rVV10 run on CAsF5N2OS2 (P21/c, monoclinic) finished: volume of the conventional unit cell (Z = 4) = 683.8 Å³